Computed values

Q: What does DFT-PBE give for GeCSi2O8 (C2)?
A: The unit cell volume (24 atoms) is 297.0 Å³ and the volume per atom is 12.38 Å³.

Q: What does DFT-PBEsol give for ordered CdGe0.5Si0.5As0.5P1.5 (P1, No. 1)?
A: The cell volume is 177.3 Å³ and the number of atoms in the cell is 8.